Calculated properties

| Formula | Space group | System | observed | Functional | Remark | Result |
|---|---|---|---|---|---|---|
| Ti11Co4Ga9 | Cmmm | - | - | DFT-r2SCAN | - | mean Bader effective charge QB of Ti 1.15 e; mean Bader effective charge QB of Co -1.30 e; mean Bader effective charge QB of Ga -0.83 e |
| TiNbMn2 | Fm-3m | - | - | DFT-r2SCAN | - | d ln M/d ln V 6.68; K 186 GPa |
| Zn2TeSe | P-4m2 | (100) surface, ending in ZnTe over ZnSe and, on the other side, ending in ZnSe over ZnTe | - | r2SCAN+rVV10 | - | average surface energy 0.46 J/m2; average isotropic surface stress (positive = tensile) 0.4 N/m |
| SrRuP | P4/nmm | - | - | r2SCAN+rVV10 | - | Fermi-level density of states 0.57 per eV per atom |
| In8Ga16AsN23 | Pm | - | - | a calculation of effective masses (r2SCAN on HSE06's structure, without spin-orbit coupling) | - | effective electron mass mn* in the direction of lowest mass 0.13 m_0; m*e along the heaviest axis 0.14 m_0; electron DOS mass 0.13 m_0; vertical energy gap from the conduction band edge to the next band up 2.30 eV; minimum energy separation to the next conduction band for states near the CBM 2.15 eV; splitting between the spin-up and spin-down conduction band minima 0.00 eV |
| Co3Ge2 | R-3m | - | - | DFT-r2SCAN | - | stiffness matrix element C11 293 GPa; stiffness matrix element C12 109 GPa; stiffness matrix element C13 85.9 GPa; stiffness matrix element C33 238 GPa; stiffness matrix element C44 74.3 GPa; stiffness matrix element C14 -11.3 GPa |
| Rb6AtCl5 | C2/m | - | - | r2SCAN+rVV10 | - | Vzz at the At nucleus -2.13 ×10²¹ V/m²; astatine electric field gradient (EFG) asymmetry parameter 0.13 |
| Ti5MoCo4 | P4/mmm | -0.75% biaxial strain in the (110) plane | - | MACE-MPA-0 (machine-learned potential) | - | strain energy per atom 1.005 meV per atom; direction-averaged in-plane stress σip (positive for tension) -1.589 GPa |
| LaScN2 | R3m | on the lattice of YScN2 | - | DFT-r2SCAN | - | calculated bandgap energy 0.0 eV |
| vanadium(III) chloride (VCl3) | P-1 | - | - | r2SCAN+U+rVV10 | - | stiffness matrix element C24 -0.2 GPa; stiffness matrix element C25 1.7 GPa; stiffness matrix element C26 -1.7 GPa; stiffness matrix element C34 0.3 GPa; stiffness matrix element C35 -0.3 GPa; stiffness matrix element C36 -0.7 GPa |
| ZrNb2Si2C5 | R3m | - | - | r2SCAN-L | - | mean atomic volume 13 Å³/atom |
| BiMgCoO5 | P2_1/c | - | - | r2SCAN+U | - | Vzz at the Bi nucleus -21.0 ×10²¹ V/m²; bismuth electric field gradient (EFG) asymmetry parameter 0.51; magnitude of CQ(Bi) 214 MHz; highest nuclear quadrupole resonance frequency of bismuth 34.9 MHz; Vzz at the Mg nucleus 0.93 ×10²¹ V/m²; magnesium electric field gradient (EFG) asymmetry parameter 0.90 |
| VMnFe2 | F-43m | - | - | DFT-r2SCAN | - | maximum magnetic moment on an individual atom 2.79 μB; saturation magnetisation μ_0M_s 1.27 T; abs(P(EF)) 58 % |
| CaLa2Cu | P4mm | - | - | PET-MAD-S 1.6 (machine-learned potential) | - | modulus of rigidity (Hill average) 13.39 GPa; VRH Young's modulus 34.74 GPa; elastic stiffness c11 48.64 GPa; elastic stiffness c12 16.18 GPa; elastic stiffness c13 21.13 GPa; elastic stiffness c33 42.54 GPa |
| RuBi4I2 | I4/m | electron carriers | - | r2SCAN + SOC | The undoped crystal's own electrons and holes change the coefficient by 10 μV/K or more up to 10¹⁸ per cm³ at 600 K and up to 10¹⁹ at 900 K, and the second set's often at heavier doping and lower temperature too. Those values hang on the gap, and on giving electrons and holes the same relaxation time. r2SCAN usually makes a gap too narrow. HSE06 gives these bands a gap of 0.83 eV | (PF/τ)_max (300 K) 9.0 ×10¹⁰ W/(m K² s); (PF/τ)_max (600 K) 20 ×10¹⁰ W/(m K² s); (PF/τ)_max (900 K) 28 ×10¹⁰ W/(m K² s) |
| Pr2ZrS5 | Pnma | - | - | DFT-r2SCAN | without LO-TO splitting | highest phonon wavenumber at q = 0 (without LO–TO splitting) 337 cm-1 |
| RbAg3Te2 | C2/m | - | - | DFT-PBEsol | - | bulk elastic modulus 13 GPa |
| Ba2MgAu3Sn4 | P-4m2 | - | - | DFT-r2SCAN | - | average Bader volume of Ba 27.5 Å^3; average Bader volume of Mg 7.9 Å^3; average Bader volume of Au 29.4 Å^3; average Bader volume of Sn 29.1 Å^3 |
| a-Ta0.74Si0.26 | - | - | - | DFT-r2SCAN | a learned potential made the glass; not converged | Seebeck coefficient S at 300 K 1.5 μV/K |
| CsPtUSe3 | Cmcm | - | - | r2SCAN+rVV10 | - | magnetic moment per atom 0.0 μB/atom |
| TiW2Re (111) | F-43m | - | - | DFT-r2SCAN | - | E_surf 3.5 J/m2 |
| iron metagermanate (FeGeO3) | P2/m | - | - | r2SCAN+U | - | density 4.15 g/cm^3 |
| Fr3MnO4 | Imm2 | - | - | r2SCAN+U+rVV10 shifted to the HSE06 gap | - | refractive index along the a axis at 589 nm 1.90; index of refraction for b-polarized light (589 nm) 1.90; refractive index for 589 nm light polarised parallel to the c-axis 1.91 |
| A15 Ti3Au | - | - | a = 5.097 Å (A15) | DFT-r2SCAN | - | density 8.588 g/cm^3; average nearest-neighbor distance 2.619 Å; lattice parameter along the a axis 5.088 Å; average Ti-site bond length (14 nearest neighbors) 2.956 Å |
| Ti8C3ON4 | R-3m | - | - | DFT-r2SCAN | - | Fermi-level density of states 0.34 per eV per atom |
| Cs2BaIn2I6 | C2/m | - | - | r2SCAN+rVV10 | - | Vzz at the Cs nucleus -3.61 ×10²¹ V/m²; cesium electric field gradient (EFG) asymmetry parameter 0.61; magnitude of CQ(Cs) 0.299 MHz; highest nuclear quadrupole resonance frequency of cesium 0.062 MHz; Vzz at the Ba nucleus -2.75 ×10²¹ V/m²; barium electric field gradient (EFG) asymmetry parameter 0.82 |
| Cd3SeTe2 | P2 | neutral Te vacancy (site 3 of 3), 24-atom cell, from the pure elements | - | optB88-vdW | doubtful: it includes the strain energy of another functional's geometry | defect formation enthalpy ΔHf 2.1 eV |
| CsCd2BO3BrCl | R3 | - | - | Hartree-Fock | - | lowest ω_opt(Γ) (< 0 if imaginary) 25.30 cm-1 |
| Fe15Si | Pm-3m | - | - | DFT-r2SCAN | - | absorptive part of the interband relative permittivity at 3 eV 15; absorptive part of the interband relative permittivity at 5 eV 6.1 |
| SnV6O12 | R-3 | - | - | r2SCAN+U | - | density 5.36 g/cm^3; energy above the lowest-energy combination of other phases 61 meV per atom; electronic density of states at the Fermi level N(EF) 0.25 per eV per atom |
| film of cubic Pd (111) on tetragonal CuAl2 (110) | - | - | - | r2SCAN+rVV10 | - | ideal work of separation 4.87 J/m2; d_min (film–substrate) 2.42 Å; ΔΦ (film relative to the substrate) 0.779 eV |
| Sn7Ge4Si | P3m1 | - | - | DFT (LDA) | - | density of states N(E) averaged over approximately EF ± 0.4 eV 0.114 states/eV per atom |